CdSb2O6 (P-31m), neutral vacant O site (Va_O) / r2SCAN with the RPA's correction / oxygen vacancy energy E_vac with the random-phase approximation (RPA) correction 3.86 eV